## hexagonal AlTa4S8 in #194
r2SCAN results
shear elastic modulus: 64.7 GPa
modulus of elasticity in tension: 158 GPa
transverse contraction ratio: 0.22
ρ: 7.20 g/cc
bulk modulus: 91.3 GPa
universal anisotropy index A^U: 0.41

## monoclinic Rb2WBr4Cl2 in #12
r2SCAN+U+rVV10 results
Bader partial charge averaged over Rb sites: 0.87 e
Bader partial charge averaged over W sites: 1.95 e
Bader partial charge averaged over Br sites: -0.61 e
Bader partial charge averaged over Cl sites: -0.63 e

## rhombohedral Rb2CoPdCl6 in #166
r2SCAN+U results
spontaneous magnetization: 0.048 T

## Sc2HfTi3N6 in C2/m
r2SCAN results
imaginary dielectric function ε_2 (interband only) at 3 eV: 2.8
imaginary dielectric function ε_2 (interband only) at 5 eV: 6.2

## TaNiGa, (110) film, about 12 Å thick, with In for the outermost Ga
r2SCAN results
DOS within ~0.2 eV of E_F: 0.582 states/eV per atom

## Ni6Zn5Si in Immm
r2SCAN results
remark: metallic, and in good metals electrons carry most of the heat
Pugh's ratio B/G: 2.48
longitudinal sound velocity: 5.62 km s⁻¹
S-wave velocity V_S: 2.88 km s⁻¹
average sound velocity: 3.22 km s⁻¹
T_Debye: 426 K
glass limit of κ_lat: 1.2 W/m-K

## Sr6IrIn2 in P21/c
r2SCAN results
minimum strontium–iridium bond distance d_min: 2.88 Å
minimum strontium–indium bond distance d_min: 3.43 Å

## orthorhombic ScIrAl2 in #63
r2SCAN results
absorption cross section per unit volume of a small sphere in water from 400 to 700 nm: 18 μm²/μm³
absorption cross section per unit volume of a small sphere in water from 700 to 1350 nm: 5.4 μm²/μm³

## monoclinic BaAu2BiSb in #11, 121Sb Mössbauer spectrum
r2SCAN+rVV10 results
antimony isomer shift referenced to InSb: -1.75 mm/s
eQV_zz(Sb): 9.60 mm/s
V_zz(Sb): -21.9 ×10²¹ V/m²
EFG asymmetry parameter η at the Sb site: 0.37

## cubic Ag(100) contact on tetragonal CaCrO4(101), lattice match 2
r2SCAN+rVV10 with HSE06 band edges results
remark: this method failed a lab check: a barrier's change between two metals on one substrate
φ_Bn: 0.293 eV
φ_Bp: 3.27 eV

## hexagonal Mg4NiIrIn2 in #187
r2SCAN results
V/N: 19 Å³/atom

## monoclinic CaIrInGa in #12
r2SCAN results
elastic tensor component C11: 92.5 GPa
elastic tensor component C12: 48.9 GPa
elastic tensor component C13: 42.2 GPa
elastic tensor component C22: 104 GPa
elastic tensor component C23: 88.6 GPa
elastic tensor component C33: 102 GPa

## monoclinic In3Al4SbAs6 in #8
LDA results
remark: doubtful: it includes the strain energy of another functional's geometry
enthalpy of formation: -0.3 eV/atom

## monoclinic GdPaRh2 in #11
r2SCAN results
product of resistivity and electron mean free path along the least favourable axis: 22.7 ×10⁻¹⁶ Ω m²

## rhombohedral ZnInGaO4 in #160, fluorine interstitial (F_i)
r2SCAN with HSE06 band edges results
remark: further charges may be stable
(0/−1) defect level above the top of the valence band: 1.04 eV
(0/−1) defect level below the bottom of the conduction band: 1.97 eV

## Mg3Pd2Sn3 in Cmcm
r2SCAN results
V_zz(Pd): -4.59 ×10²¹ V/m²
EFG asymmetry parameter η at the Pd site: 0.76
Pd quadrupolar coupling constant C_Q (absolute value): 73.2 MHz
Pd NQR frequency ν_NQR (highest line): 20.2 MHz